{"formula": "Sn3Pr5", "sg": "I4/mcm, No. 140", "xc": "r2SCAN", "E above hull [meV/atom]": 0.0, "density of states at the Fermi level [per eV per atom]": 0.78, "γ_band [mJ/(mol K²)]": 14.64, "mass density [g/cm³]": 6.90, "M_tot (excl. 4f) [μB per formula unit]": 3.31, "DFT+SOC formation energy [eV atom⁻¹]": -0.807}
{"formula": "Ba8Ge2P", "sg": "C2/m", "xc": "r2SCAN", "E above hull [meV/atom]": 77, "cohesive energy [eV atom⁻¹]": 3.05, "density of states at the Fermi level [per eV per atom]": 0.34, "γ_band [mJ/(mol K²)]": 8.8, "mass density [g/cm³]": 4.57}
{"formula": "PbMnOsO6", "sg": "P-31c", "xc": "r²SCAN+U", "E above hull [meV/atom]": 17, "density of states at the Fermi level [per eV per atom]": 0.23, "γ_band [mJ/(mol K²)]": 4.95, "mass density [g/cm³]": 7.71, "DFT+SOC formation energy [eV atom⁻¹]": -1.431}
{"formula": "Ga16Co3Sc4", "sg": "P4/mmm, No. 123", "xc": "r2SCAN", "E above hull [meV/atom]": 3, "cohesive energy [eV atom⁻¹]": 3.76, "density of states at the Fermi level [per eV per atom]": 0.17, "γ_band [mJ/(mol K²)]": 9.4, "mass density [g/cm³]": 6.68}
{"formula": "Zn2PtMg3Y3", "sg": "P-62m, No. 189", "xc": "r2SCAN", "E above hull [meV/atom]": 24, "cohesive energy [eV atom⁻¹]": 3.43, "density of states at the Fermi level [per eV per atom]": 1.06, "γ_band [mJ/(mol K²)]": 22.41, "mass density [g/cm³]": 5.50, "DFT+SOC formation energy [eV atom⁻¹]": -0.521}
{"formula": "B2 RhY", "sg": "Pm-3m, No. 221", "xc": "r2SCAN", "E above hull [meV/atom]": 0.0, "cohesive energy [eV atom⁻¹]": 5.65, "density of states at the Fermi level [per eV per atom]": 0.44, "γ_band [mJ/(mol K²)]": 2.06, "mass density [g/cm³]": 7.99}
{"formula": "Ba12InC18H4", "sg": "C2/m, No. 12", "xc": "r²SCAN+rVV10", "E above hull [meV/atom]": 183, "cohesive energy [eV atom⁻¹]": 5.15, "density of states at the Fermi level [per eV per atom]": 0.16, "γ_band [mJ/(mol K²)]": 13.3, "mass density [g/cm³]": 4.43}
{"formula": "AlAg2Y6", "sg": "Immm, No. 71", "xc": "r2SCAN", "E above hull [meV/atom]": 41, "cohesive energy [eV atom⁻¹]": 4.00, "density of states at the Fermi level [per eV per atom]": 0.88, "γ_band [mJ/(mol K²)]": 18.63, "mass density [g/cm³]": 5.19}
{"formula": "ZnLa2", "sg": "Pnma, No. 62", "xc": "r2SCAN", "E above hull [meV/atom]": 0.0, "cohesive energy [eV atom⁻¹]": 3.35, "density of states at the Fermi level [per eV per atom]": 0.65, "γ_band [mJ/(mol K²)]": 4.56, "mass density [g/cm³]": 6.44}
{"formula": "Ga3InPt4Ba2", "sg": "P-4m2, No. 115", "xc": "r2SCAN", "E above hull [meV/atom]": 39, "cohesive energy [eV atom⁻¹]": 4.62, "density of states at the Fermi level [per eV per atom]": 0.48, "γ_band [mJ/(mol K²)]": 11.4, "mass density [g/cm³]": 10.5, "DFT+SOC formation energy [eV atom⁻¹]": -0.818}
{"formula": "Mn2PuGdAs2O2", "sg": "P4mm, No. 99", "xc": "r2SCAN", "E above hull [meV/atom]": 0.0, "cohesive energy [eV atom⁻¹]": 5.17, "density of states at the Fermi level [per eV per atom]": 0.16, "γ_band [mJ/(mol K²)]": 3.04, "mass density [g/cm³]": 8.12, "DFT+SOC formation energy [eV atom⁻¹]": -2.031}
{"formula": "Al5Sr4Si6", "sg": "Cmc2_1, No. 36", "xc": "r2SCAN", "E above hull [meV/atom]": 87, "cohesive energy [eV atom⁻¹]": 3.86, "density of states at the Fermi level [per eV per atom]": 0.28, "γ_band [mJ/(mol K²)]": 9.9, "mass density [g/cm³]": 3.14}
{"formula": "Rh3Ni2Cr", "sg": "Cmmm, No. 65", "xc": "r2SCAN", "E above hull [meV/atom]": 71, "cohesive energy [eV atom⁻¹]": 4.88, "density of states at the Fermi level [per eV per atom]": 0.97, "γ_band [mJ/(mol K²)]": 13.74, "mass density [g/cm³]": 10.4}
{"formula": "Zn2Mg3Ba", "sg": "P6/mmm, No. 191", "xc": "r2SCAN", "E above hull [meV/atom]": 13, "cohesive energy [eV atom⁻¹]": 1.83, "density of states at the Fermi level [per eV per atom]": 0.48, "γ_band [mJ/(mol K²)]": 6.84, "mass density [g/cm³]": 3.77}
{"formula": "HfCoRu2B", "sg": "P4/mmm", "xc": "r2SCAN", "E above hull [meV/atom]": 55, "cohesive energy [eV atom⁻¹]": 6.46, "density of states at the Fermi level [per eV per atom]": 0.40, "γ_band [mJ/(mol K²)]": 4.75, "mass density [g/cm³]": 11.49, "DFT+SOC formation energy [eV atom⁻¹]": -0.482}
{"formula": "Al5Ag5Ca2", "sg": "Pmmm, No. 47", "xc": "r2SCAN", "E above hull [meV/atom]": 1, "cohesive energy [eV atom⁻¹]": 3.33, "density of states at the Fermi level [per eV per atom]": 0.33, "γ_band [mJ/(mol K²)]": 9.4, "mass density [g/cm³]": 5.39}